Calculated properties

Compound & Space group & Method & Result \\
\hline
cubic iron(II) orthogermanate & Fd$\bar{3}$m, cubic & r2SCAN+U & volume of the conventional unit cell 600.3 Å³; number of atoms in the cell 56; volume per atom 10.72 Å³ \\
monoclinic TlIn$_{2}$N$_{3}$O$_{6}$ & C2, monoclinic & r²SCAN & volume of the conventional unit cell (Z = 2) 381.0 Å³ \\
monoclinic Al$_{3}$Sn$_{2}$F$_{17}$ & C2/c, monoclinic & r²SCAN & volume of the conventional unit cell (88 atoms) 1207 Å³; volume per atom 13.72 Å³ \\
tetragonal BaCdAsF & P4/nmm, tetragonal & PBEsol & volume of the conventional unit cell (Z = 2) 180.4 Å³; volume per atom 22.55 Å³ \\